According to r2SCANh, Cs2Mg3Te4 (No. 72) has an ε_∞ of 4.29, a frequency of the softest optical mode at the Brillouin-zone center of 36 cm^-1 and a maximum zone-center phonon frequency with LO-TO splitting of 308 cm^-1.

At the HSE06 hybrid DFT level, Y3CrO6 (R-3) shows an ε_∞ of 3.83, a refractive index n of 1.96, a birefringence magnitude of 0.034, a R (below E_g) of 0.105 and an electronic contribution to the polarizability of 15.6 Å³ per formula unit.

According to r2SCAN meta-GGA, Sr2Bi2O2Se3 (C2/m) has an ε_∞ of 8.41, an ionic contribution to the dielectric constant of 34.3, a refractive index n of 2.90, a birefringence magnitude of 1.094, a R (below E_g) of 0.237 and an electronic contribution to the polarizability of 37.9 Å³ per formula unit.

According to HSE06 hybrid DFT, MgZn2SeO6 (No. 15) has an ε_∞ of 3.61, a refractive index n of 1.90, a birefringence magnitude of 0.015, a R (below E_g) of 0.096 and an electronic contribution to the polarizability of 11.7 Å³ per formula unit.